Within r2SCAN, tetragonal Al4PdY5 (P4/mmm) is found to have an average DOS within approximately ±0.4 eV of the Fermi level of 0.447 states/eV per atom.
tetragonal AuCuHf (P4/mmm) was studied in r2SCAN, where its magnetisation μ0M equals 0.001 T and its spin polarisation P(EF) equals -13 %.
Within LDA, a sheet of Sr2CaI6 (C2/m) (2 layers) is found to have a surface IP of 6.93 eV.
Within r2SCAN, tetragonal CdMgGe2P4 (I-4) is found to have a formation energy per atom of -0.29 eV per atom.